Compound, Case, Method, Formation energy at the VBM for charge state +1 [eV], Formation energy at the VBM for charge state -2 [eV], Formation energy at the VBM for charge state -3 [eV]
huntite-type holmium aluminum borate, "Ho vacancy, in the growth limit that most favours this defect", r²SCAN with HSE06 band edges, 4.40, 8.63, 11.41